Simulation summary

crystal & space group & theory & result \\
\hline
GaAlN2 & P3m1 & PBEsol & volume of the unit cell 43.68 Å³; number of formula units Z 1 \\
CuHg2GaSeS3 & P1 & r2SCAN & unit cell volume 182.3 Å³; number of atoms in the cell 8 \\